In in Im-3m by optB86b-vdW => unit cell volume 53.61 Å³, number of atoms in the cell 2
Na2CdSiS2Se2 in Fmm2 by DFT-r2SCAN => cell volume (32 atoms) 834.2 Å³, volume per atom 26.07 Å³
FePd3 in Pmmm, orthorhombic by WC => volume of the unit cell (Z = 1) 56.11 Å³
Rb8SeSTe2 in P2/m, monoclinic by DFT-r2SCAN => unit-cell volume 559.2 Å³, number of formula units Z 1, volume per atom 46.60 Å³
Ta3TiCu3 in P-6m2, hexagonal by PET-OMAD-S (machine-learned potential) => volume of the unit cell (Z = 1) 103.1 Å³
Cu3P (tricopper phosphide) in Pm-3m, cubic by DFT-r2SCAN => unit-cell volume 81.79 Å³, number of formula units Z 1
Zn2MoWS8 in P2, monoclinic by r²SCAN+rVV10 => unit cell volume (12 atoms) 245.5 Å³
MnV in Pm-3m by DFT (LDA) => unit cell volume (Z = 1) 22.33 Å³
AlRu2B2 in P4/mbm by vdW-DF3-opt2 => cell volume V (10 atoms) 102.8 Å³
La4In5S13 in Pbam, orthorhombic by DFT-r2SCAN => unit cell volume (44 atoms) 1046 Å³
Ti4VC2N3 in R3m by DFT-r2SCAN => volume of the unit cell (hexagonal axes, Z = 3) 287.8 Å³
HfRuFeGe in F-43m by MACE-MPA-0 (machine-learned potential) => cell volume V (Z = 4) 230.5 Å³, volume per atom 14.41 Å³
Ba2NiWO6 (barium nickel tungstate) in Fm-3m, cubic by revPBE+D3 => unit cell volume 528.0 Å³, number of atoms in the cell 40
C11H9N3O4 in P21/m, monoclinic by r²SCAN+rVV10 => unit cell volume 501.1 Å³, number of formula units Z 2, volume per atom 9.280 Å³
InBO3 in R32 by DFT-r2SCAN => volume of the unit cell (hexagonal axes) 161.0 Å³, number of atoms in the cell 15, volume per atom 10.73 Å³
AuSnBi in I4mm by BEEF-vdW => volume of the conventional unit cell (6 atoms) 160.5 Å³
Sn2Ge7Si in P1, triclinic by MACE-MPA-0 (machine-learned potential) => volume of the conventional unit cell (10 atoms) 250.3 Å³, volume per atom 25.03 Å³
Sb2Te3 (antimony tritelluride) in R-3m, rhombohedral by optB88-vdW => conventional cell volume (hexagonal axes, Z = 3) 515.1 Å³
FrAs2S4 in P-1, triclinic by r²SCAN+rVV10 => cell volume 385.3 Å³, number of atoms in the cell 14, volume per atom 27.52 Å³
cubic SrTiO3 in Pm-3m by DFT-PBE => conventional cell volume 61.27 Å³, number of atoms in the cell 5
NaPt2Te3 in R-3m, rhombohedral by vdW-DF2 => unit-cell volume (hexagonal axes, 36 atoms) 1125 Å³
Hf2C in Pnma by DFT-PBEsol => unit cell volume (Z = 4) 191.9 Å³
CaZn7S5Se3 in P3m1, trigonal by DFT-r2SCAN => unit cell volume 349.9 Å³, number of atoms in the cell 16, volume per atom 21.87 Å³
V3Al in P4/mmm, tetragonal by SOGGA => unit cell volume (4 atoms) 53.47 Å³